DFT results

crystal & symmetry & system & functional & result \\
\hline
AlN & - & Ti-C pair ($\mathrm{Ti_{Al}}$–$\mathrm{C_{N}}$) & r²SCAN & E(d = 3.08 Å) − E(nearest pair) for q = 0 (lowest found) 0.38 eV; E(d = 3.64 Å) − E(nearest pair) for q = 0 (lowest found) 0.72 eV; E(d = 4.37 Å) − E(nearest pair) for q = 0 (lowest found) 0.77 eV \\
As$_2$OS$_2$ & P1 & - & r²SCAN+rVV10 & single-crystal elastic constant C24 3.9 GPa; single-crystal elastic constant C25 -1.2 GPa; single-crystal elastic constant C26 -1.5 GPa; single-crystal elastic constant C34 12.7 GPa; single-crystal elastic constant C35 -7.8 GPa; single-crystal elastic constant C36 -2.7 GPa \\